Simulation summary

compound  space group  method  remark  result
Ca3 Ni2 Sn2  Pbcm  r2SCAN meta-GGA  -  (ρλ)_max (worst transport axis) 113 ×10⁻¹⁶ Ω m²
Sr4AuIn  Pnma  r2SCAN meta-GGA  -  saturation magnetization 0.030 T; electron spin polarisation at εF -4 %
Ca1 Cu1 Ge2 Ru1  I-4m2  MACE-MPA-0 (machine-learned potential)  -  elastic stiffness coefficient c44 43.49 GPa; polycrystalline Poisson's ratio ν (Hill average) 0.315; polycrystalline longitudinal elastic wave velocity vl 4.610 km s⁻¹; transverse acoustic velocity vT in polycrystalline form 2.394 km s⁻¹; θD^el 305.0 K
O1 P1 Pu1 Zn1  R-3m  HSE06 hybrid DFT  -  computed minimum direct energy gap 1.58 eV
Ag1 Ba1 Ge1 In2  Imm2  r2SCAN meta-GGA  doubtful: it relaxed to a cell whose proportions differ from the given one's by over 8%  λe-ph 0.575; electron MFP at 300 K 7.421 nm
ordered LiTlSe1.5S0.5  C2  HSE06 hybrid DFT  -  computed bandgap 1.71 eV
Br5 Ca1 Cl1 Cr1  P1  DFT-LDA  -  largest on-site spin moment 2.558 Bohr magnetons
Mn3 Na4 S8 U1  R-3m  r2SCAN meta-GGA  -  V/N 20.1 A^3/atom